First-principles data

1. non-crystalline 70.5HfO2·24.2TiO2·5.3Nb2O5: r²SCAN+rVV10 (remark: a learned potential made the glass) amorphous limit of thermal conductivity (Cahill–Pohl) at room temperature 0.94 W/m-K, κ_min (Cahill-Pohl, high-T limit) 1.0 W/m-K, longitudinal wave velocity 4.81 km s⁻¹, shear wave velocity 2.57 km s⁻¹
2. amorphous Al75Si25 oxide: r²SCAN+rVV10 (remark: a learned potential made the glass) amorphous limit of thermal conductivity (Cahill–Pohl) at room temperature 1.4 W/m-K, κ_min (Cahill-Pohl, high-T limit) 1.8 W/m-K, longitudinal wave velocity 7.59 km s⁻¹, shear wave velocity 4.30 km s⁻¹
3. amorphous Sb32S68: r²SCAN+rVV10 (remark: a learned potential made the glass; its conductivities tend to be high) amorphous limit of thermal conductivity (Cahill–Pohl) at room temperature 0.35 W/m-K, κ_min (Cahill-Pohl, high-T limit) 0.35 W/m-K, longitudinal wave velocity 2.71 km s⁻¹, shear wave velocity 1.48 km s⁻¹
4. non-crystalline 44.9In2O3·34.8SnO2·20.3WO3: r²SCAN+rVV10 (remark: a learned potential made the glass) amorphous limit of thermal conductivity (Cahill–Pohl) at room temperature 0.86 W/m-K, κ_min (Cahill-Pohl, high-T limit) 0.94 W/m-K, longitudinal wave velocity 4.66 km s⁻¹, shear wave velocity 2.38 km s⁻¹
5. amorphous Si39Y36Al25 oxynitride with 20% N: r²SCAN+rVV10 (remark: a learned potential made the glass) amorphous limit of thermal conductivity (Cahill–Pohl) at room temperature 1.2 W/m-K, κ_min (Cahill-Pohl, high-T limit) 1.4 W/m-K, longitudinal wave velocity 6.44 km s⁻¹, shear wave velocity 3.56 km s⁻¹
6. non-crystalline Si0.81Al0.12Y0.07O0.487N0.945: r²SCAN+rVV10 (remark: a learned potential made the glass) amorphous limit of thermal conductivity (Cahill–Pohl) at room temperature 1.4 W/m-K, κ_min (Cahill-Pohl, high-T limit) 2.0 W/m-K, longitudinal wave velocity 8.55 km s⁻¹, shear wave velocity 4.85 km s⁻¹
7. non-crystalline 59.4SiO2·14.3La2O3·26.3MgO: r²SCAN+rVV10 (remark: a learned potential made the glass) amorphous limit of thermal conductivity (Cahill–Pohl) at room temperature 0.98 W/m-K, κ_min (Cahill-Pohl, high-T limit) 1.1 W/m-K, longitudinal wave velocity 5.43 km s⁻¹, shear wave velocity 2.95 km s⁻¹
8. amorphous Si56Al22Zr22 oxynitride with 22% N: r²SCAN+rVV10 (remark: a learned potential made the glass) amorphous limit of thermal conductivity (Cahill–Pohl) at room temperature 1.2 W/m-K, κ_min (Cahill-Pohl, high-T limit) 1.5 W/m-K, longitudinal wave velocity 6.57 km s⁻¹, shear wave velocity 3.70 km s⁻¹
9. non-crystalline Ga40O60: r²SCAN+rVV10 (remark: a learned potential made the glass) amorphous limit of thermal conductivity (Cahill–Pohl) at room temperature 1.1 W/m-K, κ_min (Cahill-Pohl, high-T limit) 1.3 W/m-K, longitudinal wave velocity 5.72 km s⁻¹, shear wave velocity 2.97 km s⁻¹
10. non-crystalline (GeO2)0.56(TiO2)0.44: r²SCAN+rVV10 (remark: a learned potential made the glass) amorphous limit of thermal conductivity (Cahill–Pohl) at room temperature 0.90 W/m-K, κ_min (Cahill-Pohl, high-T limit) 0.99 W/m-K, longitudinal wave velocity 4.82 km s⁻¹, shear wave velocity 2.66 km s⁻¹
11. amorphous Ta84Si16 oxide: r²SCAN+rVV10 (remark: a learned potential made the glass) amorphous limit of thermal conductivity (Cahill–Pohl) at room temperature 0.72 W/m-K, κ_min (Cahill-Pohl, high-T limit) 0.77 W/m-K, longitudinal wave velocity 3.87 km s⁻¹, shear wave velocity 2.21 km s⁻¹
12. non-crystalline Hf0.61Ba0.39O0.739N0.581: r²SCAN+rVV10 (remark: a learned potential made the glass) amorphous limit of thermal conductivity (Cahill–Pohl) at room temperature 0.61 W/m-K, κ_min (Cahill-Pohl, high-T limit) 0.64 W/m-K, longitudinal wave velocity 3.80 km s⁻¹, shear wave velocity 1.94 km s⁻¹